DFT results

At the r2SCAN+rVV10 level, MgZrCo (space group Cmcm) shows a heat of formation of -0.12 eV/atom.

At the PBEsol level, SrMg5P4 (space group #164) shows a mean atomic volume of 21.0 Å³ per atom.